ZrP2O6F2 (space group P-3m1) by r2SCAN+rVV10 (remark: without LO-TO splitting) -> highest zone-center phonon 1153 cm⁻¹